Calculated properties

rutile-type chromium dioxide by HSE12 (remark: not the ground state) → max. atomic spin moment m<sub>s</sub> 1.769 Bohr magnetons